Computed values

[r2SCAN+U] BiFeF6 in R-3, No. 148: hole effective mass mh* in the (001) plane = 1.4 m_e, c-axis hole effective mass = 1.4 m_e
[r2SCAN+rVV10] C5H3CoN8NaO2 in C2/c, No. 15: distance to the convex hull = 310 meV atom⁻¹, cohesion energy = 4.93 eV/atom, theoretical density = 2.08 g/cm3